Calculated properties

Formula; Symmetry; Functional; Result; observed
BaGa2SiSe6; P1, triclinic; r2SCAN; "electronic permittivity 6.05; lowest optical vibration 47 cm⁻¹; highest vibration at Γ, with the longitudinal shift 445 cm⁻¹; frequency of Ba with the other atoms held 56 cm⁻¹"; -
λ-Ta2O5; -; r2SCAN; "electronic permittivity 5.32; lowest optical vibration 58 cm⁻¹; highest vibration at Γ, with the longitudinal shift 957 cm⁻¹; largest principal refractive index 2.49; largest principal Born charge of Ta 9.11 e"; Ta2O5 (phase not stated): electronic permittivity = 4.84 (from refractive index squared)
Li2ThP2; P-3m1; r2SCAN; electronic permittivity 9.23; -
LiBaP; P-6m2; r2SCAN; electronic permittivity 7.70; -